DFT results

Task: estimate the AMSET without the carriers' screening of phonons (r²SCAN's bands fitted to HSE06's, with spin-orbit coupling) result for Li₂SiS₃ [Cmc2₁, #36].
Answer: relative contribution of polar optical phonons to electron scattering in the pure crystal at 600 K 93 %, AMSET peak σS² along the most favourable axis divided by σS² along the least favourable axis at equal n-type doping and 600 K 2.9, AMSET-calculated best-axis power factor (PF) at 600 K, maximized over electron concentration 10.7 μW/(cm K²), electron conductivity σn at 600 K (10¹⁹ electrons/cm³, AMSET) 15 S/cm and electron mobility at n = 10¹⁹ cm⁻³ and 600 K (AMSET) 9 cm² V⁻¹ s⁻¹